{"formula": "In2 Mg1 Ti1", "sg": "P4/mmm", "xc": "r2SCAN meta-GGA", "average atomic basin volume of magnesium from Bader analysis [Å^3]": 7.5, "average atomic basin volume of titanium from Bader analysis [Å^3]": 14.6, "average atomic basin volume of indium from Bader analysis [Å^3]": 30.5}
{"formula": "Fe1 Mo6 Se8", "sg": "P1", "xc": "r2SCAN meta-GGA", "average atomic basin volume of iron from Bader analysis [Å^3]": 12.9, "average atomic basin volume of molybdenum from Bader analysis [Å^3]": 14.0, "average atomic basin volume of selenium from Bader analysis [Å^3]": 27.8}
{"formula": "KBaPb4", "sg": "F-43m", "xc": "r2SCAN meta-GGA", "average atomic basin volume of potassium from Bader analysis [Å^3]": 23.0, "average atomic basin volume of barium from Bader analysis [Å^3]": 32.7, "average atomic basin volume of lead from Bader analysis [Å^3]": 39.2}
{"formula": "Be3(PO4)2·2H2O", "sg": "C2/c", "xc": "r2SCAN meta-GGA", "average atomic basin volume of beryllium from Bader analysis [Å^3]": 1.4, "average atomic basin volume of hydrogen from Bader analysis [Å^3]": 1.9, "average atomic basin volume of phosphorus from Bader analysis [Å^3]": 2.7, "average atomic basin volume of oxygen from Bader analysis [Å^3]": 15.6}
{"formula": "Al1 La2 Mg3 Pt2", "sg": "Cm", "xc": "r2SCAN meta-GGA", "average atomic basin volume of lanthanum from Bader analysis [Å^3]": 25.1, "average atomic basin volume of magnesium from Bader analysis [Å^3]": 10.7, "average atomic basin volume of platinum from Bader analysis [Å^3]": 40.5, "average atomic basin volume of aluminum from Bader analysis [Å^3]": 18.3}
{"formula": "Ag1 Cu7", "sg": "I4/mmm", "xc": "r2SCAN meta-GGA", "average atomic basin volume of copper from Bader analysis [Å^3]": 11.7, "average atomic basin volume of silver from Bader analysis [Å^3]": 15.4}
{"formula": "C18H12N2O6", "sg": "P-1", "xc": "r²SCAN+rVV10", "average atomic basin volume of carbon from Bader analysis [Å^3]": 10.3, "average atomic basin volume of hydrogen from Bader analysis [Å^3]": 6.1, "average atomic basin volume of oxygen from Bader analysis [Å^3]": 15.8, "average atomic basin volume of nitrogen from Bader analysis [Å^3]": 6.8}
{"formula": "B2 Os1 Sc1", "sg": "Pnma", "xc": "r2SCAN meta-GGA", "average atomic basin volume of scandium from Bader analysis [Å^3]": 9.7, "average atomic basin volume of osmium from Bader analysis [Å^3]": 18.1, "average atomic basin volume of boron from Bader analysis [Å^3]": 8.7}